Computed values

## monoclinic RbCoH₄ (space group #12)
r2SCAN shifted to the HSE06 gap results
long-wavelength refractive index: 2.11
optical permittivity ε_opt: 4.45
RI at 589 nm: 2.56
Δn (long-wavelength limit): 0.900
optical birefringence at 589 nm: 1.811
threshold energy for direct absorption of 1 per micrometer: 2.46 eV

## orthorhombic InSb (space group #63), +0.5% isotropic strain within the (010) plane
PET-MAD-S 1.6 (machine-learned potential) results
strain energy per atom: 0.354 meV/atom
average in-plane stress (tensile positive): 0.307 GPa

## monoclinic TiCl₄ (space group #14)
r2SCAN+rVV10 results
average frequency weighted by the Ti partial VDOS: 303 cm⁻¹
average frequency weighted by the Cl partial VDOS: 161 cm⁻¹

## ZnMn4O8 (space group R-3m), (01-12) surface, ending in 2 O over ZnMn2
DFT (r2SCAN) results
E_vac − EF: 4.60 eV